DFT results

AuTl2 in I4/mcm, No. 140 by r2SCAN -> unit cell volume 307.0 Å³, number of atoms in the cell 12
Sc6As4SeS in C2, No. 5 by PBEsol -> unit cell volume 465.4 Å³, number of formula units Z 2
wurtzite ZnO in P63mc by r2SCAN -> unit cell volume 47.40 Å³, number of formula units Z 2
NbV2MoB4 in Amm2, No. 38 by HSE06 -> unit cell volume (Z = 2) 156.7 Å³
Cu2InAlSe4 in P-3m1, No. 164 by PBE -> unit cell volume 200.0 Å³, number of formula units Z 1
BaPo in Fm-3m by HSE06 -> unit cell volume (Z = 4) 371.4 Å³
Fe3CoPd2Ni6 in P4mm, No. 99 by PBEsol -> unit cell volume 136.9 Å³, number of atoms in the cell 12
In7Te10 in R32, No. 155 by PBEsol -> unit cell volume (hexagonal axes, Z = 6) 3612 Å³
ZnHgTe2 in R3m, No. 160 by r²SCAN+SOC -> unit cell volume (hexagonal axes, 12 atoms) 381.1 Å³, volume per atom 31.76 Å³
Ga2Al2B3N7 in R3m, No. 160 by MACE-MPA-0 (machine-learned potential) -> unit cell volume (hexagonal axes) 367.7 Å³, number of atoms in the cell 42
HfTi2InC in P4/mmm, No. 123 by HSE06 -> unit cell volume 80.40 Å³, number of formula units Z 1, volume per atom 16.08 Å³
Sn5SiGe6 in P31m, No. 157 by GFN1-xTB (tight binding) -> unit cell volume (12 atoms) 325.9 Å³, volume per atom 27.16 Å³